Calculated properties

crystal; space group; case; theory; remark; result
Ca₂Pt₃Si; #166; -; r²SCAN; -; "plasma energy 5.0 eV; root mean square Fermi speed 0.62 ×10⁶ m/s; states of both spins at Fermi level 0.44 per eV per atom; electron phonon coupling lambda 0.47; transport electron phonon coupling 0.51; phonon energy below which half of the transport coupling lies 15 meV"
Zr₂Ta₄Al₇; #166; -; r²SCAN; the magnetic order is undecided; "largest atomic moment 0.17 μB; magnetisation 0.03 T; size of the spin polarisation at Fermi level 15 %; lead of parallel spins over the best other order 2 meV per magnetic atom"
HfV4Ru5; P4/mmm; -; r²SCAN; -; bulk modulus 238 GPa
KLi2F3; I4/mmm; on the lattice of RbLi2F3; evGW@r²SCAN; -; calculated smallest direct gap 12.68 eV
Mg4GeSi; P4/mmm; -; r²SCAN shifted to the HSE06 gap; -; "refractive index at 589 nm (across c) 4.69; refractive index at 589 nm (along c) 4.70"
W(110) coating on molybdenum disilicide-type WSi₂(110); -; -; r²SCAN+rVV10; -; "work of separation 5.28 J/m²; work of adhesion (at most twice the metal's surface energy) 5.28 J/m²; contact angle 70 degrees; spacing 2.26 Å"
BaEu₂PdO₅; #127; -; HSE; -; calculated band gap 2.32 eV
GeTe(112̄0) (R3m)/SiO₂(101̄1) (P3₂21) interface, coincidence cell 2; -; -; r²SCAN+rVV10 with HSE06 band edges; -; "valence offset (film less substrate) 4.29 eV; conduction offset (film less substrate) -2.87 eV"
CaFe₄(PO₄)₄; #2; -; HSE; -; calculated least direct gap 1.70 eV
NiMnS3; R-3; -; r²SCAN; -; "site moments (Ni) -1.26 μB; site moments (Mn) 2.70 μB; site moments (S) -0.16 μB"
Y₂Ga₃Ge₂; #12; -; r²SCAN; -; volume 20.0 Å³/atom
Y2AuAl; Amm2; -; r²SCAN; -; "width of hyperbolic range 0.07 eV; mean interband ε2 from 800 to 2500 nm 36"
YSi₂(101̄0) (P6/mmm)/Cu₂ZnSnSe₄(100) (I4̄) interface; -; -; r²SCAN+rVV10 with HSE06 band edges; this method failed a lab check: a barrier's change between two metals on one substrate; "electron barrier 0.14 eV; hole barrier 0.62 eV"
MgZnCd₂Te₄; #8; +3% equibiaxial strain in (010); evGW0@PBEsol; -; calculated smallest direct gap 1.611 eV
MgAgSn; #139; -; r²SCAN; -; "absorption of a small sphere in water (400 to 700 nm) 12 μm²/μm³; absorption of a small sphere in water (700 to 1350 nm) 1.3 μm²/μm³"
RbNaCdS₂; #119; -; r²SCAN; -; volume 26.6 Å³/atom
Ge₅F₁₂; #14; -; r²SCAN+rVV10; -; "gap slope with pressure -18.3 meV/GPa; calculated gap slope with log volume 0.36 eV; calculated least direct gap slope with log volume 0.19 eV; hydrostatic bulk modulus 19.9 GPa"
Ti₄Mo₂Ge₃C₃; #15; -; r²SCAN; -; "electrons per atom (filled shells, Ti 3d) 2.9; band centre from the Fermi level (filled shells, Ti 3d) -2.84 eV; electrons per atom (filled shells, Mo 4d) 5.2; band centre from the Fermi level (filled shells, Mo 4d) -3.50 eV; electrons per atom (filled shells, Ge 4s) 1.4; band centre from the Fermi level (filled shells, Ge 4s) -9.00 eV"
YAg₆F₁₂; #148; -; r²SCAN; -; "magnetisation 0.12 T; spin polarisation at Fermi level -100 %"
Ba2SrS3; P-3m1; (10-10) surface, 7.6 Å film; HSEsol; -; calculated band gap 3.04 eV
Y₈Ge₃TeSe₄; #166; Br incorporated on the Se sublattice (site 1 of 2), 1 of 8 replaced; r²SCAN+SOC; doubtful: it includes the strain energy of another functional's geometry; substitution energy 1.75 eV
MgZrPdHg; #216; -; MS-B86bl; -; "density of states within about 0.2 eV of the Fermi level 0.521 states/eV per atom; mean Fermi velocity 5.319 10⁵ m/s"
Ag₃ZnAl₂; #59; -; r²SCAN; -; states at the Fermi level 0.25 per eV per atom
C₁₃H₁₂F₃IN₂; #2; -; r²SCAN+rVV10; -; distance to the next valence band 0.06 eV
SrCaGe; #62; -; an independent-particle absorption spectrum (r²SCAN, shifted to HSE06's gap); -; "calculated height of the onset of absorption above the band gap 0.05 eV; birefringence at 589 nm 0.653; refractive index at 589 nm 4.36"
Sn2C9Si; P3m1; -; GGA-PBEsol; -; energy of formation 1.04 eV/atom
Pt₈Ni₂ZnHg; #139; -; SevenNet-0 (machine-learned potential); -; "transverse speed of sound in a polycrystal 1.398 km/s; elastic Debye temperature 189.8 K"
Cr₃Al; #223; -; r²SCAN; -; calculated band gap 0.00 eV
Tl9SmTe6; I4/m; -; r²SCAN+rVV10 shifted to the HSE06 gap; 4f levels left out; "calculated onset above band gap 0.68 eV; onset of direct absorption at 10 per μm 1.68 eV; direct absorption at 589 nm 44 per μm; efficiency of an ideal solar cell 0.5 μm thick by direct absorption 13.9 %"
Rb6AlSb3; P21/m; electrons; r²SCAN + SOC; The undoped crystal's own electrons and holes change the coefficient by 10 μV/K or more up to 10¹⁸ per cm³ at 900 K, and the second set's often at heavier doping and lower temperature too. Those values hang on the gap, and on giving electrons and holes the same relaxation time. r2SCAN usually makes a gap too narrow. HSE06 gives these bands a gap of 0.89 eV; "highest power factor over relaxation time (300 K) 4.1 ×10¹⁰ W/(m K² s); highest power factor over relaxation time (600 K) 10 ×10¹⁰ W/(m K² s); highest power factor over relaxation time (900 K) 16 ×10¹⁰ W/(m K² s)"
MnCu₈; #139; -; r²SCAN; -; energy of formation 0.00 eV/atom
Ba₂YbCmO₆; #225; -; r²SCAN shifted to the HSE06 gap; -; "refractive index at long wavelengths 4.95; electronic permittivity 24.5; onset of direct absorption at 1 per μm 0.76 eV; calculated onset above band gap 0.01 eV; onset of direct absorption at 10 per μm 0.77 eV; direct absorption at 589 nm 40 per μm"